{"compound": "Y4P3", "space_group": "Pm-3m", "method": "r2SCAN meta-GGA", "conventional cell volume (Z = 1) [Å³]": 176.8, "volume per atom [Å³]": 25.26}
{"compound": "ZrCd2", "space_group": "I4/mmm", "method": "PET-OMat-S (machine-learned potential)", "conventional cell volume [Å³]": 129.7, "number of atoms in the cell": 6, "volume per atom [Å³]": 21.61}
{"compound": "SiGe", "space_group": "R-3m", "method": "PET-OMAD-S (machine-learned potential)", "conventional cell volume (hexagonal axes) [Å³]": 254.7, "number of atoms in the cell": 12}
{"compound": "MgCu4In", "space_group": "F-43m", "method": "r2SCAN meta-GGA", "conventional cell volume (Z = 4) [Å³]": 340.8}
{"compound": "CaMo13P9", "space_group": "P-6m2", "method": "r2SCAN meta-GGA", "conventional cell volume (23 atoms) [Å³]": 336.9}
{"compound": "Pt2CuGa", "space_group": "Fm-3m", "method": "PET-MAD-S 1.6 (machine-learned potential)", "conventional cell volume (Z = 4) [Å³]": 221.9}
{"compound": "LiNbO3-type MnTiO3", "method": "rigid-ion Morse (force field)", "conventional cell volume (hexagonal axes, Z = 6) [Å³]": 322.6, "volume per atom [Å³]": 10.75}
{"compound": "ordered Ti1.5Zr0.5NbN3", "space_group": "P3m1", "method": "PET-OMAD-S (machine-learned potential)", "conventional cell volume (12 atoms) [Å³]": 121.3}
{"compound": "In5Ga3P3Sb5", "space_group": "Pm", "method": "DFT (PBEsol)", "conventional cell volume [Å³]": 459.4, "number of formula units Z": 1, "volume per atom [Å³]": 28.71}
{"compound": "C54-TiSi2", "method": "r2SCAN meta-GGA", "conventional cell volume (Z = 8) [Å³]": 335.2}
{"compound": "PbCdSnTe3", "space_group": "Imm2", "method": "r2SCAN meta-GGA", "conventional cell volume [Å³]": 381.7, "number of atoms in the cell": 12}
{"compound": "ordered InGaS2.5Se0.5", "space_group": "C2", "method": "HSE06 hybrid DFT", "remark": "doubtful: the cell isn't fully relaxed", "conventional cell volume (20 atoms) [Å³]": 412.7}